Calculated properties

PET-OMAD-S (machine-learned potential) gives CaSnSe2 (No. 166) (remark: doubtful) a Tr(κL)/3 at 300 K of 1.939 W m-1 K-1, a lattice thermal conductivity κ⊥ (normal to c) at 300 K of 1.834 W m-1 K-1, a lattice thermal conductivity κL along c at 300 K of 2.150 W m-1 K-1 and a κl,avg (300 K, no isotope scattering) of 1.960 W m-1 K-1.

r2SCAN with spin–orbit coupling predicts that n-type conduction in In2GeSe4 (No. 12) (remark: The undoped crystal's own electrons and holes change the coefficient by 10 μV/K or more up to 10¹⁹ per cm³ at 600 K and up to 10²⁰ at 900 K, and the second set's often at heavier doping and lower temperature too. Those values hang on the gap, and on giving electrons and holes the same relaxation time. r2SCAN usually makes a gap too narrow. HSE06 gives these bands a gap of 0.56 eV) has a S at carrier concentration 1e+18 cm⁻³ and T = 600 K of -98 uV/K, a S at carrier concentration 1e+19 cm⁻³ and T = 600 K of -280 uV/K, a S at carrier concentration 1e+20 cm⁻³ and T = 600 K of -176 uV/K and a S at carrier concentration 1e+21 cm⁻³ and T = 600 K of -57 uV/K.

DFT-r2SCAN predicts that Li3Zn(CO3)(PO4) (No. 4) has a DOS effective mass md* of the conduction band of 0.64 m_e, a 300 K effective density of conduction-band states NC of 1.3e+19 per cm³, a gap to the next-higher conduction band of 0.74 eV, a hole effective mass of 2.2 m_e, a m*_DOS,h of 5.7 m_e and an effective density of states at the valence band edge at 300 K of 3.4e+20 per cm³.

DFT-HSE06 predicts that LaCuSb (No. 109) (remark: doubtful: it includes the strain energy of another functional's geometry) has an E_f of -0.96 eV/atom.

DFT-PBEsol gives Mg2HfTiO6 (No. 146) (ε_[0001] = -1.5%, uniaxial) a lowest zone-centre optic mode frequency (negative when imaginary) of 189.6 cm⁻¹, a mean electronic dielectric constant ε∞ of 4.755, a static refractive index n(0) averaged over directions of 2.181 and a ne − no of -0.064.

DFT-r2SCAN predicts that Fe3Ni (Cmmm) has a site-resolved magnetic moment (Ni) of 0.80 μB.

DFT-r2SCAN gives PaCu4Si3 (No. 123) a Pa 6d projected DOS at the Fermi level (states/eV per Pa atom) of 0.28, a Pa 5f projected DOS at the Fermi level (states/eV per Pa atom) of 2.12, a Cu 3d projected DOS at the Fermi level (states/eV per Cu atom) of 0.11 and a Si 3p projected DOS at the Fermi level (states/eV per Si atom) of 0.24.

r2SCAN+rVV10 predicts that C24H28N4O14 (No. 1) has an average Bader volume per C atom of 7.8 Å³, an average Bader volume per H atom of 4.2 Å³, an average Bader volume per O atom of 16.1 Å³ and an average Bader volume per N atom of 14.7 Å³.

r2SCAN+rVV10 and r2SCAN gives BaSeS3 (No. 62) a Fröhlich coupling constant α for electrons of 1.65, a binding energy of the electron polaron of 38 meV, an electron polaron mass of 0.91 m_e and a mean LO phonon frequency ωLO of 22 meV.

DFT-r2SCAN gives alpha-NaAlO2 (R-3m) an occupation n_3p per Al atom of 0.7, an Al 3p-band center vs. VBM (occupied states) of -3.11 eV, an occupation n_2p per O atom of 5.2 and an O 2p-band center vs. VBM (occupied states) of -1.92 eV.

DFT-r2SCAN predicts that ZrTi2C3 (No. 164) has a V/N of 11.1 Å^3/atom.

r2SCAN+rVV10 predicts that BaLaAuTeS2 (No. 63) has a mean Bader charge on barium atoms of 1.47 e, a mean Bader charge on lanthanum atoms of 1.85 e, a mean Bader charge on gold atoms of -0.27 e, a mean Bader charge on tellurium atoms of -0.77 e and a mean Bader charge on sulfur atoms of -1.14 e.

DFT-r2SCAN predicts that LaAu3Ga4 (P4/mmm) has an E_f of -0.54 eV/atom.

DFT-PBEsol gives Zr2ZnAl3 (R-3m) a lowest zone-centre optic mode frequency (negative when imaginary) of 123.5 cm⁻¹.

r2SCAN with spin–orbit coupling predicts that Ag5(PO4)F2 (No. 38) (remark: The undoped crystal's own electrons and holes change the coefficient by 10 μV/K or more up to 10¹⁸ per cm³ at 300 K, up to 10¹⁹ at 600 K and up to 10²⁰ at 900 K, and the second set's often at heavier doping and lower temperature too. Those values, of which some even have their sign reversed, hang on the gap, and on giving electrons and holes the same relaxation time. r2SCAN usually makes a gap too narrow. HSE06 gives these bands a gap of 1.47 eV) has an intrinsic thermopower at 300 K of -334 uV/K, an intrinsic thermopower at 600 K of -175 uV/K and an intrinsic thermopower at 900 K of -135 uV/K.

DFT-r2SCAN gives Ba3HfSn2O9 (No. 164) (600 K) a phonon frequency at which cumulative κ_lat reaches 50% of the total of 69 cm⁻¹ and a phonon frequency at which cumulative κ_lat reaches 90% of the total of 280 cm⁻¹.

DFT-HSE06 gives BaSiTe3(0 0 1) surface (No. 2) (7.9 Å slab) a surface ionization potential (IP) of 5.57 eV.

DFT-HSE06 predicts that holes in HoPtBi (F-43m) has a (PF/τ)_max (300 K) of 8.5 ×10¹⁰ W/(m K² s), a (PF/τ)_max (600 K) of 22 ×10¹⁰ W/(m K² s) and a (PF/τ)_max (900 K) of 39 ×10¹⁰ W/(m K² s).

DFT-r2SCAN gives an isolated Sn solute atom in Co2Al9 (No. 14) (remark: it replaces Al) an enthalpy of dissolution per solute atom at saturation of 0.74 eV and a misfit volume ΔV of 6.2 Å³ per solute atom.

DFT-r2SCAN gives La2EuB10O19 (No. 5) a V/N of 10.6 Å^3/atom.

DFT-r2SCAN gives Ti3V (No. 225) a mean Bader charge on titanium atoms of 0.36 e and a mean Bader charge on vanadium atoms of -1.08 e.

DFT-r2SCAN gives KFe6Co6Ge6 (No. 174) a largest site-resolved magnetic moment of 2.84 μB, a magnetization of 1.07 T, an unsigned degree of spin polarisation at EF of 18 % and an energy advantage of parallel spin alignment over the best alternative arrangement of 32.7 meV per magnetic atom.

DFT-r2SCAN predicts that LiMn2Al(1 1 1) surface (No. 216) has a surface energy σ of 1.49 J/m^2.

DFT-PBEsol gives the point defect Sc(Y) in Y2GaTe (No. 166) (1 out of 14) a density of states N(E) averaged over approximately EF ± 0.4 eV of 0.453 states/eV per atom.